Calculated properties

* 3R-NbSe2, +1% biaxial strain in the (0001) plane: GFN1-xTB (tight binding) (remark: doubtful: it relaxed to a cell whose proportions differ from the given one's by over 8%) calculated bandgap energy 0.00 eV [measured: unstrained NbSe2 (P63/mmc): band gap = 0 eV (a metal, no gap)]
* Na2AgBiS4 (space group P2): HSE06 calculated bandgap energy 0.00 eV